Computed values

BaCaSr$_2$Au$_8$ in C2/m, No. 12
functional: PBEsol
unit cell volume: 586.5 Å³
number of formula units Z: 2